According to r²SCAN, CsHS₂O₆F₂ (No. 15) has an E_hull of 0.0 meV per atom, a crystal binding energy relative to isolated atoms of 4.01 eV atom⁻¹ and a density of 2.88 g/cc.
According to r²SCAN+rVV10, CsGdZnTe₃ (No. 63) has an E_hull of 0.0 meV per atom, a crystal binding energy relative to isolated atoms of 3.67 eV atom⁻¹, a density of 5.68 g/cc and an energy of formation including the spin-orbit interaction of -1.289 eV atom⁻¹. As measured, it has a density of 5.679 g/cm³ (orthorhombic, 153 K, calculated from X-ray cell).
According to r²SCAN+rVV10, NaSn₃SbTe₅ (No. 160) has an E_hull of 2 meV per atom, a crystal binding energy relative to isolated atoms of 3.07 eV atom⁻¹, a density of 5.95 g/cc and an energy of formation including the spin-orbit interaction of -0.370 eV atom⁻¹.
At the r²SCAN level, Zr2CuAuIn2 (Pm) shows an E_hull of 16 meV per atom, a crystal binding energy relative to isolated atoms of 4.38 eV atom⁻¹, a density of 8.75 g/cc and an energy of formation including the spin-orbit interaction of -0.484 eV atom⁻¹.
According to r²SCAN, MgB₂C₂ (No. 64) has an E_hull of 0.0 meV per atom, a crystal binding energy relative to isolated atoms of 6.09 eV atom⁻¹ and a density of 2.44 g/cc.
At the r²SCAN+rVV10 level, CsBaAcCl₆ (No. 163) shows an E_hull of 154 meV per atom, a crystal binding energy relative to isolated atoms of 4.35 eV atom⁻¹, a density of 3.26 g/cc and an energy of formation including the spin-orbit interaction of -2.716 eV atom⁻¹.
At the r²SCAN+U level, RbLa₂CoO₅ (No. 127) shows an E_hull of 21 meV per atom and a density of 6.06 g/cc.
At the r²SCAN+rVV10 level, Rb₅NbS₄F₂ (No. 38) shows an E_hull of 67 meV per atom, a crystal binding energy relative to isolated atoms of 3.97 eV atom⁻¹ and a density of 3.03 g/cc.
According to r²SCAN, Ba3In2O5Se (P4/mmm) has an E_hull of 0.0 meV per atom, a crystal binding energy relative to isolated atoms of 4.85 eV atom⁻¹ and a density of 6.37 g/cc.
According to r²SCAN+rVV10, K₆MnS₄ (No. 186) has an E_hull of 0.0 meV per atom, a crystal binding energy relative to isolated atoms of 3.26 eV atom⁻¹ and a density of 2.19 g/cc.
According to r²SCAN+rVV10, KLi₂AcI₆ (No. 146) has an E_hull of 58 meV per atom, a crystal binding energy relative to isolated atoms of 3.24 eV atom⁻¹, a density of 4.47 g/cc and an energy of formation including the spin-orbit interaction of -1.549 eV atom⁻¹.
According to r²SCAN, Bi2Mg4O9 (P-3c1) has an E_hull of 0.0 meV per atom, a crystal binding energy relative to isolated atoms of 4.50 eV atom⁻¹, a density of 6.35 g/cc and an energy of formation including the spin-orbit interaction of -1.976 eV atom⁻¹.
At the r²SCAN level, BaAlB₄O₈(OH)·H₂O (No. 15) shows an E_hull of 3 meV per atom, a crystal binding energy relative to isolated atoms of 5.93 eV atom⁻¹ and a density of 3.04 g/cc.
According to r²SCAN, CsIn₃ (No. 119) has an E_hull of 0.0 meV per atom, a crystal binding energy relative to isolated atoms of 2.25 eV atom⁻¹ and a density of 5.53 g/cc.
According to r²SCAN+rVV10, Cs₃At₂Br (No. 164) has an E_hull of 47 meV per atom, a density of 4.50 g/cc and an energy of formation including the spin-orbit interaction of -1.643 eV atom⁻¹.
At the r²SCAN level, ordered CaSe₀.₂S₀.₈ (No. 12) shows an E_hull of 6 meV per atom, a crystal binding energy relative to isolated atoms of 4.90 eV atom⁻¹ and a density of 2.86 g/cc.